First-principles data

Crystal & Space group & System & Functional & Result \\
\hline
Ba2CaSnS4 & P2/m & n-type carriers & r²SCAN + SOC & S (600 K, doping 1e+18 cm⁻³) -599 uV/K; S (600 K, doping 1e+19 cm⁻³) -402 uV/K; S (600 K, doping 1e+20 cm⁻³) -214 uV/K; S (600 K, doping 1e+21 cm⁻³) -73 uV/K \\
YFeSiH & P4/nmm & double counting: fixed, bands: pbesol, kelvin: 600 & PBEsol+DMFT at 600 K with a fixed double counting & magnetic-ion character at the poorer band edge in DMFT, set to 0 if gapless or if a wide band determines the gap 0.00 % \\